With r²SCAN+rVV10, we obtain for tetragonal Bi$_{2}$ThO$_{3}$S$_{2}$ (P4/nmm) a crystal density of 8.30 g/cm^3, an energy relative to the most stable decomposition products of 16 meV per atom and an atomization energy per atom of 5.34 eV/atom.
Measurements on Ca(OH)2 (P-3m1) find a density of 2.241 g/cm³ (portlandite, from X-ray cell). With r²SCAN+D3, we obtain for Ca(OH)2 (P-3m1) a crystal density of 2.34 g/cm^3 and an energy relative to the most stable decomposition products of -41 meV per atom.
With GGA-PBE, we obtain for hexagonal Na$_{2}$MgSn (P6$_{3}$/mmc) a crystal density of 2.78 g/cm^3, an energy relative to the most stable decomposition products of -43 meV per atom, an atomization energy per atom of 1.92 eV/atom and a density of states at the Fermi energy of 0.03 per eV per atom.
In the lab, Ti2O3 (corundum, R-3c) shows a density of 4.49 g/cm³. Calculations on Ti2O3 (C2/c) with r²SCAN+U+rVV10 yield a crystal density of 4.49 g/cm^3.
With GGA-PBE, we obtain for hexagonal TaMnSi (P$\bar{6}$2m) a crystal density of 10.58 g/cm^3, an energy relative to the most stable decomposition products of 13 meV per atom, an atomization energy per atom of 6.09 eV/atom and a density of states at the Fermi energy of 0.58 per eV per atom.
Calculations on orthorhombic TcRh$_{2}$ (Cmcm) with GGA-PBEsol yield a crystal density of 12.39 g/cm^3 and a density of states at the Fermi energy of 0.69 per eV per atom.
Calculations on tetragonal TiTaMoAl (P4mm) with GGA-PBEsol yield a crystal density of 9.097 g/cm^3, an average nearest-neighbor distance of 2.729 Å, a lattice parameter a of 3.249 Å, a cell length c of 6.083 Å and an avg. NN distance at the Mo site (12 neighbors) of 2.859 Å.
Calculations on Cs2Nb3Sn5I (P-6m2) with r²SCAN yield a crystal density of 5.09 g/cm^3, an energy relative to the most stable decomposition products of 114 meV per atom, an atomization energy per atom of 3.87 eV/atom and a density of states at the Fermi energy of 0.44 per eV per atom.
Calculations on rhombohedral TlPbF$_{3}$ (R3c) with r²SCAN yield a crystal density of 7.86 g/cm^3, an energy relative to the most stable decomposition products of 26 meV per atom and an atomization energy per atom of 3.77 eV/atom.
In the lab, TlYSe2 (monoclinic) shows a density of 6.34 g/cm³ (X-ray). With r²SCAN+rVV10, we obtain for rhombohedral TlYSe$_{2}$ (R$\bar{3}$m) a crystal density of 6.56 g/cm^3, an energy relative to the most stable decomposition products of -57 meV per atom and an atomization energy per atom of 4.63 eV/atom.
Calculations on rhombohedral Ti$_{2}$B$_{2}$H$_{3}$ (R$\bar{3}$m) with r²SCAN yield a crystal density of 4.23 g/cm^3, an energy relative to the most stable decomposition products of 144 meV per atom, an atomization energy per atom of 4.68 eV/atom and a density of states at the Fermi energy of 0.36 per eV per atom.
Calculations on hexagonal Nb$_{5}$AlSn$_{3}$ (P6$_{3}$/mcm) with r²SCAN yield a crystal density of 8.38 g/cm^3, an energy relative to the most stable decomposition products of 26 meV per atom, an atomization energy per atom of 5.29 eV/atom and a density of states at the Fermi energy of 0.35 per eV per atom.
With r²SCAN, we obtain for orthorhombic NaRhSi (Pnma) a crystal density of 5.24 g/cm^3, an atomization energy per atom of 4.23 eV/atom and a density of states at the Fermi energy of 0.30 per eV per atom.
With r²SCAN, we obtain for LiAl(TeO3)2 (P21/c) a crystal density of 5.49 g/cm^3, an energy relative to the most stable decomposition products of 79 meV per atom and an atomization energy per atom of 4.44 eV/atom.
Calculations on monoclinic ordered MoTe$_{1.5}$S$_{0.5}$ (Cm) (NSP calculation) with r²SCAN+D4 yield a crystal density of 6.80 g/cm^3 and a density of states at the Fermi energy of 0.213 per eV per atom.
Measurements on CoO (NaCl structure, Fm-3m) find a density of 6.438 g/cm³. With r²SCAN+U, we obtain for hexagonal CoO (P6$_{3}$/mmc) a crystal density of 6.40 g/cm^3 and an energy relative to the most stable decomposition products of 106 meV per atom.
Calculations on cubic YNiSb (F$\bar{4}$3m) (uniaxial strain ∥ [001]: -1.5%) with GGA-PBEsol yield a crystal density of 7.324 g/cm^3, an average nearest-neighbor distance of 2.707 Å, a shortest Sb–neighbor distance in the first coordination shell of 2.707 Å, a longest Sb bond length in the first coordination shell of 2.707 Å and a mean transverse strain ε$_{trans}$ of 0.291 %.
Calculations on orthorhombic LaRh$_{2}$Ga$_{3}$ (Cmmm) with GGA-PBE yield a crystal density of 8.39 g/cm^3, an energy relative to the most stable decomposition products of 70 meV per atom, an atomization energy per atom of 4.60 eV/atom and a density of states at the Fermi energy of 0.55 per eV per atom.
With r²SCAN, we obtain for Li5CoN3 (C2/m) (no spin) a crystal density of 2.84 g/cm^3, an atomization energy per atom of 3.36 eV/atom and a density of states at the Fermi energy of 0.338 per eV per atom.
With GGA-PBE, we obtain for orthorhombic YSeI (Pmmn) a crystal density of 4.00 g/cm^3, an energy relative to the most stable decomposition products of -16 meV per atom and an atomization energy per atom of 4.43 eV/atom.
With r²SCAN+U, we obtain for rhombohedral CrCmO$_{3}$ (R$\bar{3}$c) a crystal density of 10.13 g/cm^3 and an energy relative to the most stable decomposition products of 19 meV per atom.
With r²SCAN+rVV10, we obtain for rhombohedral AlGeTe (R$\bar{3}$m) a crystal density of 4.47 g/cm^3 and an atomization energy per atom of 3.77 eV/atom.
With r²SCAN+rVV10, we obtain for VBrCl (P3m1) a crystal density of 3.99 g/cm^3, an energy relative to the most stable decomposition products of 9 meV per atom and an atomization energy per atom of 4.09 eV/atom.
With r²SCAN, we obtain for KLaTiO4 (P4/nmm) a crystal density of 4.85 g/cm^3, an energy relative to the most stable decomposition products of -23 meV per atom and an atomization energy per atom of 6.24 eV/atom.